Simulation summary

I41/a CaWO4(001) on Cmcm Ca3VN3(100)
functional: r²SCAN+rVV10 with HSE06 band edges
VBM of CaWO4 relative to Ca3VN3: -4.68 eV
CBM of CaWO4 relative to Ca3VN3: -1.01 eV

KTcF8 [P4/nmm]
functional: hybrid DFT (HSE06)
calculated smallest direct gap: 2.59 eV
calculated band gap including spin-orbit coupling: 2.54 eV

V4AlC3 MAX phase
functional: PBEsol+DMFT at 600 K with a fixed double counting, paramagnetic
Eg (DMFT, paramagnetic): 0.0 eV
mass enhancement m*/m from DFT+DMFT: 1.21
electronic specific heat coefficient γ per formula unit from dynamical mean-field theory: 8.2 mJ/(mol K²)
highest DMFT-calculated instantaneous local moment along the quantization axis: 1.77 μ_B
largest long-lived local moment of the paramagnet along a single axis from dynamical mean-field theory: 0.11 μ_B

amorphous hafnium aluminum zirconium oxide (Hf0.59Al0.36Zr0.05O1.82)
functional: r²SCAN+rVV10
remark: a learned potential made the glass
Cahill-Pohl minimum thermal conductivity at 300 K: 1.0 W/(m K)
Cahill-Pohl minimum thermal conductivity at high temperature: 1.2 W/(m K)
P-wave velocity VP: 5.45 km/s
transverse sound velocity: 2.86 km/s